Simulation summary

r²SCAN predicts that tetragonal ZrMnGa5 (P4/mmm) has a resistivity times mean free path along worst axis of 32.2 ×10⁻¹⁶ Ω m².